r2SCAN run on GaMn4V (C2/m) finished: states at the Fermi level = 0.47 per eV per atom
r2SCAN run on quadruple perovskite V4Cu3AgO12 finished: states at the Fermi level = 0.25 per eV per atom